At the PBEsol level, CaMgMn2Bi4 (Pmm2) shows a unit cell volume (Z = 1) of 199.4 Å³ and a volume per atom of 24.93 Å³.

At the r2SCAN+D3(BJ) level, C2H3CuClN (P21/m) shows a unit cell volume (Z = 2) of 196.4 Å³ and a volume per atom of 12.27 Å³.

At the LDA level, L12 ScPt3 (Pm-3m) shows a unit cell volume of 60.75 Å³ and a number of atoms in the cell of 4.

According to PBEsol, K3TeF (Pm-3m) has a unit cell volume of 142.0 Å³, a number of atoms in the cell of 5 and a volume per atom of 28.40 Å³.

At the r²SCAN level, Mg2MnPd8 (C2/m) shows a unit cell volume of 333.5 Å³ and a number of formula units Z of 2.

At the r²SCAN level, Pb2ZrSnO6 (Cm) shows a unit cell volume (20 atoms) of 284.9 Å³.

At the WC level, InAlGa2As4 (Amm2) shows a unit cell volume (16 atoms) of 385.6 Å³ and a volume per atom of 24.10 Å³.

At the PET-MAD-S 1.6 (machine-learned potential) level, SnGeSi5C5 (Cm) shows a unit cell volume of 415.0 Å³, a number of formula units Z of 2 and a volume per atom of 17.29 Å³.

At the LDA level, FePSe (Pmn2_1) shows a unit cell volume of 84.69 Å³ and a number of atoms in the cell of 6.

At the r²SCAN level, La3Pt4In7 (C2/m) shows a unit cell volume (Z = 2) of 649.0 Å³.

At the r²SCAN level, B3N2P (I-4m2) shows a unit cell volume (12 atoms) of 92.04 Å³ and a volume per atom of 7.670 Å³.

At the PBEsol level, CdSnP2 (P-4m2) shows a unit cell volume (4 atoms) of 100.3 Å³.

At the PBEsol level, Rb2Ca2Cl5Br (Cmmm) shows a unit cell volume of 622.3 Å³ and a number of formula units Z of 2.

At the LDA+U level, Ca6AlFeO2 (Fm-3m) shows a unit cell volume of 841.8 Å³ and a number of formula units Z of 4.

At the revPBE level, Hf3SnO8 (P-4m2) shows a unit cell volume (Z = 1) of 141.2 Å³.

At the PBE level, WHfO4 (Cmmm) shows a unit cell volume (12 atoms) of 146.8 Å³ and a volume per atom of 12.24 Å³.